compound & space group & case & theory & remark & result \\
\hline
TiRu3Al2 & P4/mmm & (101) surface, 11.4 Å film & DFT-PBEsol & - & E_surf 2.83 J m-2 \\
VTl3NaCl6 & R-3m & - & r2SCAN+U+rVV10 & - & absolute value of the spin moment μS at the V site (SOC included) 2.49 μB \\
ScDyS3 & Pnma & - & DFT-r2SCAN & - & lattice contribution to the thermal conductivity at room temperature, maximized over direction (Boltzmann equation, r2SCAN functional) 2.26 W/m-K \\
PdNi2Al & P4/mmm & -1% uniaxial strain along [001] & DFT-HSE06 & without LO-TO splitting & top zone-centre optical mode 291 cm⁻¹ \\
BaBi2F12 & P1 & - & r2SCAN+rVV10 and r2SCAN & - & maximum e33 over all directions 0.74 C/m²; hydrostatic piezoelectric strain coefficient (magnitude) 7.8 pC/N; largest electromechanical coupling k_t² 15.0 %; maximum effective transverse piezoelectric coefficient e31,f 0.62 C/m²; maximum thin-film energy harvesting figure of merit 5.7 GPa \\
β-Ca2SiO4(001) surface & - & terminated by CaO over O, from the bulk band edges & DFT-r2SCAN & - & CBM depth below vacuum -0.63 eV \\
IrNiZrSc & F-43m & - & DFT-r2SCAN & - & formation energy per atom -0.75 eV per atom \\
InCd2AgSe4 & I-42m & fluorine on the selenium site (F_{Se}) & DFT-HSE06 & - & (+/0) level relative to the valence band maximum 1.18 eV; (+/0) level's depth below the conduction band minimum 0.01 eV \\
Y8CuAs3Te4 & R-3m & - & r2SCAN+rVV10 & - & modulus of the arsenic nuclear quadrupole coupling e²Qq/h 4.24 MHz; As NQR frequency ν_NQR (highest line) 2.45 MHz \\
ZrCu7Ga5 & Imm2 & - & DFT-r2SCAN & - & bulk modulus B 137 GPa \\
AlInGaBSbAs3 & Pm & - & PET-MAD-S 1.6 (machine-learned potential) & - & bulk modulus B 68 GPa \\
ZrHf3S5Te3 & P3m1 & biaxially strained by +2.4% in the (0001) plane & rev-vdW-DF2 & - & atomic volume 25.8 Å³ per atom \\
BiNiMgLa2 & P4/mmm & - & r2SCAN+rVV10 & - & number of 6s electrons per bismuth atom in filled states 1.7; barycentre of the filled part of the Bi 6s band referenced to the Fermi energy -10.64 eV; number of 6p electrons per bismuth atom in filled states 3.9; barycentre of the filled part of the Bi 6p band referenced to the Fermi energy -2.19 eV \\
CeCs2As2O6 & C2/m & - & r2SCAN+rVV10 & - & E_above_hull 55 meV per atom; cohesive energy of the solid 4.84 eV per atom; crystallographic density Dx 4.77 g/cm3 \\
Tl3Zn2MnF9 & P-3m1 & - & r2SCAN+U & - & Curie–Weiss θ -8.2 K \\
TiGe3O8 & Cmmm & temperature: 300 & Boltzmann equation in r2SCAN & - & isotropic average of the lattice thermal conductivity tensor at room temperature (Boltzmann transport, r2SCAN meta-GGA) 23.68 W/m-K; lattice thermal conductivity along the least conductive direction at room temperature (r2SCAN) 20.7 W/m-K; r2SCAN Boltzmann-transport lattice thermal conductivity anisotropy (highest/lowest direction) at room temperature 1.42; average relative linewidth ⟨Γ/ω⟩ at room temperature from the r2SCAN phonon Boltzmann equation 1.42 %; fractional contribution of intermode tunnelling to κph at room temperature from the phonon Boltzmann equation in r2SCAN 2.66 % \\